Formula & Space group & System & Method & Result & experiment \\
\hline
SrRuIrSe$_6$ & P312 & - & HSE & lowest optical phonon at the zone centre (negative if imaginary) -53.93 cm⁻¹ & - \\
HfPd$_2$Au & I4/mmm & - & PET-OMat-S (machine-learned potential) & lowest optical phonon at the zone centre (negative if imaginary) 96.24 cm⁻¹ & - \\
CuAlI$_4$ & I$\bar{4}$ & - & GGA-PBEsol & lowest optical phonon at the zone centre (negative if imaginary) 38.62 cm⁻¹; mean electronic relative permittivity 4.641; long-wavelength refractive index (mean over directions) 2.154; birefringence (extraordinary less ordinary index) 0.073 & - \\
copper sesquioxide (Cu$_2$O$_3$) & Fdd2 & - & PET-OMAD-S (machine-learned potential) & lowest optical phonon at the zone centre (negative if imaginary) 134.2 cm⁻¹; mean lattice thermal conductivity at 300 K 18.86 W/(m K); mean lattice thermal conductivity at 300 K with a single isotope of each element 19.27 W/(m K) & - \\
Sc2CoIn & P4/mmm & -0.5% biaxial strain in the (100) plane & PET-OMat-S (machine-learned potential) & lowest optical phonon at the zone centre (negative if imaginary) 106.1 cm⁻¹ & - \\
Sb$_3$Al$_2$N$_5$ & I$\bar{4}$m2 & on the lattice of In3Al2N5 & r²SCAN & lowest optical phonon at the zone centre (negative if imaginary) -247.6 cm⁻¹ & - \\
MgCdZn3Te5 & R3m & - & PET-OMat-S+D3(BJ) (machine-learned potential) & lowest optical phonon at the zone centre (negative if imaginary) 21.40 cm⁻¹; mean lattice thermal conductivity at 300 K 3.558 W/(m K); lattice thermal conductivity across the c axis at 300 K 4.167 W/(m K); lattice thermal conductivity along the c axis at 300 K 2.340 W/(m K); mean lattice thermal conductivity at 300 K with a single isotope of each element 3.637 W/(m K) & - \\
TiMo$_2$CN$_2$ & P3m1 & - & PET-OMat-S (machine-learned potential) & lowest optical phonon at the zone centre (negative if imaginary) 142.2 cm⁻¹ & - \\
hexagonal lanthanum oxysulphide & P$\bar{3}$m1 & +4.5% biaxial strain in the (0001) plane & DFT-LDA & lowest optical phonon at the zone centre (negative if imaginary) 105.5 cm⁻¹ & - \\
CaIr$_2$SiGe & I4mm & +1% biaxial strain in the (100) plane & r²SCAN & lowest optical phonon at the zone centre (negative if imaginary) 121.1 cm⁻¹ & - \\
SrMn$_2$C$_2$ & I4/mmm & - & HISS & lowest optical phonon at the zone centre (negative if imaginary) 76.28 cm⁻¹ & - \\
CsNaH$_2$ & R3m & - & GGA-PBEsol & lowest optical phonon at the zone centre (negative if imaginary) 46.69 cm⁻¹; mean electronic relative permittivity 3.606; long-wavelength refractive index (mean over directions) 1.899; birefringence (extraordinary less ordinary index) 0.067 & - \\
RhCu2Al & P4/mmm & - & MACE-MPA-0 (machine-learned potential) & lowest optical phonon at the zone centre (negative if imaginary) 143.3 cm⁻¹ & - \\
Zr$_2$RuIn & P4/mmm & - & r²SCAN & lowest optical phonon at the zone centre (negative if imaginary) 75.97 cm⁻¹ & - \\
C$_{18}$H$_{10}$Cl$_2$N$_2$O$_4$ & P2$_1$/c & - & rVV10 & lowest optical phonon at the zone centre (negative if imaginary) 23.74 cm⁻¹ & - \\
Ag$_2$HgGeS$_3$Te & Cm & +3% biaxial strain in the (001) plane & r²SCAN & lowest optical phonon at the zone centre (negative if imaginary) 14.52 cm⁻¹ & - \\
dinickel boride (Ni$_2$B) & I4/mcm & -2.4% uniaxial strain along [001] & HISS & lowest optical phonon at the zone centre (negative if imaginary) 144.8 cm⁻¹ & - \\
B$_2$PAs & P$\bar{4}$m2 & at 12 GPa & r²SCAN & lowest optical phonon at the zone centre (negative if imaginary) 259.6 cm⁻¹; mean electronic relative permittivity 8.989; long-wavelength refractive index (mean over directions) 2.998 & - \\
Pb$_2$ZnSSe$_2$ & P$\bar{3}$m1 & - & GGA-PBEsol & lowest optical phonon at the zone centre (negative if imaginary) 36.28 cm⁻¹ & - \\
SiS2 & Pnnm & - & PET-MAD-S 1.6 (machine-learned potential) & lowest optical phonon at the zone centre (negative if imaginary) -176.2 cm⁻¹ & - \\
NaRa$_2$O$_6$Br & Fm$\bar{3}$m & - & r²SCAN & lowest optical phonon at the zone centre (negative if imaginary) 93.87 cm⁻¹; mean electronic relative permittivity 3.667; long-wavelength refractive index (mean over directions) 1.915; birefringence (extraordinary less ordinary index) 0.000 & - \\
Ag$_2$ZnIn & Cmmm & - & BEEF-vdW & lowest optical phonon at the zone centre (negative if imaginary) 15.84 cm⁻¹ & - \\
Hf2TiSe3S3 & P1 & - & rVV10 & lowest optical phonon at the zone centre (negative if imaginary) 52.20 cm⁻¹ & - \\
HfNb$_2$Mo & P4/mmm & - & PET-OMAD-S (machine-learned potential) & lowest optical phonon at the zone centre (negative if imaginary) 100.6 cm⁻¹ & - \\
MgTl$_2$Te$_4$ & R$\bar{3}$m & - & DFT-LDA & lowest optical phonon at the zone centre (negative if imaginary) 12.42 cm⁻¹ & - \\
Ga$_2$BN$_2$P & Imm2 & - & r²SCAN & lowest optical phonon at the zone centre (negative if imaginary) 183.5 cm⁻¹; mean lattice thermal conductivity at 300 K 81.31 W/(m K); mean lattice thermal conductivity at 300 K with a single isotope of each element 86.92 W/(m K) & - \\
CsCl$_3$ & R$\bar{3}$m & - & r²SCAN & lowest optical phonon at the zone centre (negative if imaginary) 34.57 cm⁻¹ & - \\
Cs$_2$SrF$_4$ & I4/mmm & at 2 GPa & PET-MAD-S 1.6 (machine-learned potential) & lowest optical phonon at the zone centre (negative if imaginary) 44.05 cm⁻¹ & - \\
indium orthophosphate (InPO$_4$) & F$\bar{4}$3m & - & GGA-PBEsol & lowest optical phonon at the zone centre (negative if imaginary) -123.5 cm⁻¹; mean electronic relative permittivity 2.169; long-wavelength refractive index (mean over directions) 1.473; birefringence (extraordinary less ordinary index) 0.000 & InPO4 (orthorhombic, Cmcm): refractive index 1.623 (greatest principal value) \\
CdAl2Te4 & P-42m & - & GGA-PBEsol & lowest optical phonon at the zone centre (negative if imaginary) 48.50 cm⁻¹; mean electronic relative permittivity 8.475; mean lattice thermal conductivity at 300 K 3.983 W/(m K); lattice thermal conductivity across the c axis at 300 K 4.803 W/(m K); lattice thermal conductivity along the c axis at 300 K 2.343 W/(m K); mean lattice thermal conductivity at 300 K with a single isotope of each element 4.072 W/(m K) & - \\
InAl$_3$BiAs$_3$ & Pm & - & GGA-PBEsol & lowest optical phonon at the zone centre (negative if imaginary) 35.16 cm⁻¹ & - \\
In2W3O12 & Pbcn & +3% biaxial strain in the (001) plane & GGA-PBEsol & lowest optical phonon at the zone centre (negative if imaginary) 34.45 cm⁻¹ & - \\